DFT results

monoclinic Na2FeH2F8 (C2/m)
functional: r²SCAN+U
mean Bader charge on sodium atoms: 0.92 e
mean Bader charge on iron atoms: 2.25 e
mean Bader charge on hydrogen atoms: 0.75 e
mean Bader charge on fluorine atoms: -0.70 e

monoclinic W2Ni6Ru (C2/m)
functional: r²SCAN
bare Drude plasma energy: 3.33 eV
minimum unscreened plasma energy over polarizations: 2.98 eV
first (lowest) plasmon energy: 23.88 eV
solar absorptivity of the opaque material: 34 %
daylight transmission at 10 nm thickness: 11 %
hyperbolic bandwidth: 0.00 eV

Sc2Zn3In3 (P-6m2)
functional: r²SCAN
density of states at the Fermi level: 0.38 per eV per atom

MgTi2C (R-3m), +3.6% shear strain between [11-20] and [0001]
functional: GGA-PBEsol
DOS near EF (about ±0.2 eV): 0.489 states/eV per atom
⟨vF⟩: 2.750 10⁵ m/s
E_strained − E_unstrained: 0.965 meV atom⁻¹
shearing stress: 0.771 GPa

orthorhombic Ba3Zn2Sn3 (Cmcm)
functional: r²SCAN
worst-axis ρ0λ: 948 ×10⁻¹⁶ Ω m²

rhombohedral La2NSe (R3m)
functional: r²SCAN
daylight transmission at 10 nm thickness: 69 %
hyperbolic bandwidth: 0.05 eV
avg. Im ε_inter for λ from 800 to 2500 nm: 3.9

triclinic CsRe(H3PO4)(HPO4)2 (P-1)
functional: r²SCAN
net magnetization: 0.00 Bohr magnetons per atom

rhombohedral Tl3WO3F3 (R3)
functional: HSE
calculated band gap Eg: 4.30 eV